Calculated properties

At the HSE06+BSE level, Ca2MoSeO8 [I-4, no. 82] shows a lowest direct exciton binding energy of 2.031 eV, an E_X (lowest bright state) of 4.324 eV and a n at 589 nm including e–h interaction of 1.978.

According to HSE06+BSE, LiLu2NbO6 [P21/c, no. 14] (remark: doubtful) has a lowest direct exciton binding energy of 0.918 eV, an E_X (lowest bright state) of 4.542 eV and a n at 589 nm including e–h interaction of 2.190.